crystal  space group  case  functional  remark  result
trigonal HfInSbO6  No. 163  -  DFT-r2SCAN  without LO-TO splitting  maximum zone-center phonon frequency (no LO-TO splitting) 686 cm^-1
orthorhombic PdBaS2  No. 63  -  r²SCAN + spin-orbit coupling  The undoped crystal's own electrons and holes change the coefficient by 10 μV/K or more up to 10¹⁸ per cm³ at 300 K, up to 10¹⁹ at 600 K and up to 10²⁰ at 900 K, and the second set's often at heavier doping and lower temperature too. Those values, of which some even have their sign reversed, hang on the gap, and on giving electrons and holes the same relaxation time. r2SCAN usually makes a gap too narrow. HSE06 gives these bands a gap of 1.19 eV  intrinsic c-axis conductivity normalised by the relaxation time τ at 300 K 0.012 ×10¹⁸ per Ω m s; intrinsic c-axis conductivity normalised by the relaxation time τ at 600 K 0.72 ×10¹⁸ per Ω m s; intrinsic c-axis conductivity normalised by the relaxation time τ at 900 K 3.7 ×10¹⁸ per Ω m s
monoclinic Y6P2Se3S  No. 12  -  DFT-r2SCAN  -  450 nm reflectance 18 %; 550 nm reflectance 10 %; 633 nm reflectance 46 %; 650 nm reflectance 52 %
amorphous Fe78B12Si10  -  -  DFT-r2SCAN  a learned potential made the glass  density 7.117 g/cm³; CN_avg 12.2; average bond length d_avg 2.516 Å; formation energy E_f -0.00511 eV atom⁻¹
tetragonal Rh2SrGe2  No. 139  -  DFT-r2SCAN  metallic, and in good metals electrons carry most of the heat  electronic contribution to the thermal conductivity at 300 K (Wiedemann–Franz law) 48 W m⁻¹ K⁻¹; bulk-to-shear modulus ratio 1.52; compressional wave velocity 4.71 km/s; speed of sound (transverse waves) 2.79 km/s; average sound velocity 3.09 km/s; θD 345 K; minimum lattice thermal conductivity 0.80 W m⁻¹ K⁻¹
murdochite-type MnMg6O8  -  evaluated at temperature T = 600 K  r²SCAN+U  -  lattice contribution to the thermal conductivity 8.1 W m⁻¹ K⁻¹; kL (no isotope scattering) 8.2 W m⁻¹ K⁻¹; κph with boundary scattering for 100 nm grains 6.2 W m⁻¹ K⁻¹; phonon thermal diffusivity Dph 2.1 mm²/s; volumetric heat capacity at constant volume 3.89 MJ/(m³ K); heat-capacity-weighted anharmonic phonon linewidth as a percentage of frequency 2.2
Fe4AlGeO8  R3  -  DFT-r2SCAN  -  modulus of rigidity (G) 80 GPa; E-modulus 211 GPa
RbTlO  R3m  -  r²SCAN+D3(BJ)-ATM  -  lowest optical phonon frequency at Γ (imaginary shown as negative) 63.67 cm^-1; one-third of the trace of the high-frequency dielectric tensor 5.113; mean long-wavelength refractive index 2.261
NaZnP  P63/mmc  -  DFT-r2SCAN  -  density 3.34 g/cm³; energy relative to competing phases -106 meV per atom; cohesive energy Ec 2.54 eV atom⁻¹
TiIrAuZn  P4mm  -  DFT-r2SCAN  -  volume per atom 15.3 Å^3/atom
hexagonal Sc3La  No. 187  -  DFT-r2SCAN  -  modulus of rigidity (G) 21.0 GPa; E-modulus 54.4 GPa; Poisson ratio (ν) 0.29; density 4.09 g/cm³; bulk modulus 44.2 GPa; Ranganathan–Ostoja-Starzewski anisotropy index 0.11
orthorhombic GaPt5Mn2  No. 55  -  DFT-r2SCAN  -  electronic DOS at the Fermi energy 0.36 per eV per atom
fluorite CaF2  -  Y(Ca)–F(i) complex  DFT-HSE06  -  (0/+1) thermodynamic transition level above the valence band edge 1.38 eV; (0/+1) thermodynamic transition level below the conduction band edge 8.07 eV
orthorhombic PuUMn2O8  No. 65  -  r²SCAN+U  -  volume per atom 12.6 Å^3/atom
cubic NiCaRb2F6  No. 225  Cu(Ni), 1 in every 4 substituted  DFT-r2SCAN  -  cell spin magnetic moment 7 μ_B; maximum atom-resolved spin moment 1.766 μ_B
cubic Co2MgS4(100) surface  No. 227  terminated by a half layer of Mg, with 2 S beneath, from the bulk band edges  DFT-HSE06  -  VBM depth below vacuum 6.80 eV